| Compound | Symmetry | Method | Result |
|---|---|---|---|
| Cd5 Hg1 Se4 Te2 | No. 156 | Stillinger-Weber (force field) | unit cell volume (Z = 1) 357.2 Å³ |
| C2 Co1 La1 | No. 9 | MACE-MPA-0 (machine-learned potential) | unit cell volume 217.6 Å³; number of atoms in the cell 16; volume per atom 13.60 Å³ |
| InGa2Al2As5 | Cm | DFT (PBE) | unit cell volume (20 atoms) 494.3 Å³ |
| C5H4N2Se2 | No. 11 | PET-MAD-S 1.6+D3(BJ) (machine-learned potential) | unit cell volume 307.6 Å³; number of formula units Z 2 |
| Cu5 Fe3 | No. 25 | DFT (PBE) | unit cell volume 96.14 Å³; number of atoms in the cell 8 |
| In2GaAlSb4 | Cm | MACE-MPA-0 (machine-learned potential) | unit cell volume 524.5 Å³; number of formula units Z 2 |
| RbLiZn3O4 | Cm | r2SCAN meta-GGA | unit cell volume 227.0 Å³; number of atoms in the cell 18 |
| Ba2PdGa3 | Fmmm | PET-OMat-S (machine-learned potential) | unit cell volume 1390 Å³; number of formula units Z 8 |
| Ba2 Cd1 Zn1 | No. 123 | r2SCAN meta-GGA | unit cell volume (4 atoms) 144.6 Å³; volume per atom 36.16 Å³ |
| Hf1 Ta2 W3 | No. 35 | optPBE-vdW | unit cell volume (Z = 2) 212.1 Å³ |
| Cr1 Nb1 P1 | No. 62 | DFT (PBE) | unit cell volume 163.6 Å³; number of formula units Z 4 |
| magnesium orthovanadate | No. 64 | r2SCAN0 | unit cell volume (Z = 4) 560.6 Å³; volume per atom 10.78 Å³ |
| Ag2 Cl8 Rb1 Re1 | No. 2 | r2SCAN+rVV10 | unit cell volume (12 atoms) 301.7 Å³ |
| Sc7Ge2Te2 | Imm2 | r2SCAN+rVV10 | unit cell volume (22 atoms) 488.4 Å³; volume per atom 22.20 Å³ |
| tetragonal barium molybdate | - | MACE-MPA-0 (machine-learned potential) | unit cell volume 422.0 Å³; number of formula units Z 4; volume per atom 17.59 Å³ |
| SrAu2P2 | I4/mmm | r2SCAN meta-GGA | unit cell volume 200.6 Å³; number of formula units Z 2 |
| H2 Hg2 Nb1 S4 Ta1 | No. 156 | r2SCAN+rVV10 | unit cell volume (10 atoms) 174.6 Å³ |
| Zr5Fe4Co | P4/mmm | EAM (force field) | unit cell volume 157.2 Å³; number of atoms in the cell 10; volume per atom 15.72 Å³ |
| La2Lu4O9 | C2/m | HSE06 hybrid DFT | unit cell volume 428.4 Å³; number of atoms in the cell 30 |
| SrPo | Fm-3m | r2SCAN meta-GGA | unit cell volume 322.4 Å³; number of atoms in the cell 8; volume per atom 40.31 Å³ |
| Sr6Ag3Al2Sn | C2 | DFT (PBEsol) | unit cell volume (Z = 2) 760.7 Å³ |
| As6 Ga1 In5 | No. 115 | DFT (PBEsol) | unit cell volume (12 atoms) 327.6 Å³; volume per atom 27.30 Å³ |
| Hf1 Mo1 Si4 Ta4 | No. 83 | DFT (PBEsol) | unit cell volume 155.3 Å³; number of formula units Z 1; volume per atom 15.53 Å³ |
| In2AuBi3 | Cm | HSE12s+SOC | unit cell volume 345.7 Å³; number of formula units Z 2; volume per atom 28.81 Å³ |
| B4 Ca1 Fe4 | No. 86 | DFT (PBE) | unit cell volume (18 atoms) 187.0 Å³ |
| Mg2Zn8Se2Te3S5 | Pm | r2SCAN meta-GGA | unit cell volume 467.3 Å³; number of formula units Z 1; volume per atom 23.37 Å³ |
| Mo2 Nb1 O8 V1 | No. 10 | DFT (PBEsol) | unit cell volume 128.3 Å³; number of formula units Z 1 |
| Ag4Zn2Ga5 | C2/m | r2SCAN meta-GGA | unit cell volume 366.8 Å³; number of formula units Z 2 |
| F6 Pd1 Sr1 | No. 166 | rev-vdW-DF2 | unit cell volume (hexagonal axes, 24 atoms) 324.1 Å³; volume per atom 13.51 Å³ |
| Cu2 Ru1 Sc4 Zn1 | No. 166 | HSEsol | unit cell volume (hexagonal axes) 405.8 Å³; number of formula units Z 3 |
| magnesium cyanamide | No. 166 | DFT (PBEsol) | unit cell volume (hexagonal axes) 129.9 Å³; number of formula units Z 3 |
| Ag3 Ge1 Pd6 | No. 11 | r2SCAN meta-GGA | unit cell volume 313.0 Å³; number of formula units Z 2; volume per atom 15.65 Å³ |